When CdHg2S3 (space group Cc) is calculated with r2SCAN+rVV10, the EFG tensor eigenvalue Vzz for Cd is -0.32 ×10²¹ V/m² and the cadmium electric field gradient (EFG) asymmetry parameter is 0.45. We ran SOGGA on Al3Rh2Mn (space group P4/mmm) and found that its net spin moment is 0.27 Bohr magnetons per atom. We ran r2SCAN+rVV10 shifted to the HSE06 gap on C28H30N4NiO8 (space group P-1) and found that its long-wavelength refractive index is 1.71, its high-frequency dielectric constant is 2.93, its real part of the complex refractive index at 589 nm is 1.75, its long-wavelength birefringence is 0.192, its birefringence (λ = 589 nm) is 0.214 and its V-number is 28. When CaIr2P2 (space group P3221) (at 300 K) is calculated with r2SCAN meta-GGA, the phonon frequency below which 50% of the heat is carried for a grain size of 100 nm is 60 1/cm and the phonon frequency below which 90% of the heat is carried for a grain size of 100 nm is 116 1/cm. We ran r2SCAN meta-GGA on the Ru3YbB2(0001) surface (space group P6/mmm) (outermost layer a half layer of YbB2, subsurface 3 Ru) and found that its mean of the two principal surface stresses (tension positive) is -0.6 N/m. We ran DFT-LDA on RbIF2 (space group P63/mmc) (remark: without LO-TO splitting) and found that its highest optical phonon frequency at Γ is 483 1/cm. We ran MACE-MPA-0 (machine-learned potential) on Ru3Mo2 (space group P3m1) (at 8 GPa) and found that its V/N is 14.3 Å^3/atom. We ran r2SCAN+rVV10 shifted to the HSE06 gap on ThPbLi2Te4 (space group P2/m) and found that its long-wavelength refractive index is 3.06, its high-frequency dielectric constant is 9.38, its real part of the complex refractive index at 589 nm is 3.66, its long-wavelength birefringence is 0.166, its birefringence (λ = 589 nm) is 0.350 and its direct-transition absorption onset at α = 1 × 10⁴ cm⁻¹ is 2.16 eV. We ran r2SCAN with HSE06 band edges on O vacancy in Pb3ZrTi2O9 (space group Cm) (site 2a at 0.12 0 0.66) (remark: further charges may be stable) and found that its ZPL (h⁺ capture at q = 0) is 2.67 eV, its lattice reorganization energy λ (h⁺ capture, initial q = 0) is 0.80 eV, its avg. phonon energy (h⁺ capture at q = 0) is 41 meV, its Huang–Rhys factor S (lower bound, hole capture, q = 0) is 19.6, its classical barrier for nonradiative hole capture in charge state 0 is 1.10 eV and its PL peak position for radiative hole capture by the 0 charge state is 1.87 eV. We ran r2SCAN meta-GGA on La2SbSe (space group Fd-3m) and found that its volumetric mass density is 6.249 g/cc, its nearest-neighbor distance averaged over all atoms is 3.146 angstrom and its lattice constant a is 12.67 angstrom. When CuTm2B4O10 (space group P21/c) (calculated at 300 K) is calculated with r2SCAN meta-GGA, the phonon frequency below which 50% of the heat is carried for a grain size of 100 nm is 87 1/cm and the phonon frequency below which 90% of the heat is carried for a grain size of 100 nm is 474 1/cm. We ran r2SCAN with HSE06 band edges on Pt vacancy in MgPd2PtO6 (space group Cmmm) and found that its ε(-/0) − Ev is 0.01 eV, its Ec − ε(-/0) is 0.48 eV, its ε(2-/-) − Ev is 0.04 eV and its Ec − ε(2-/-) is 0.44 eV.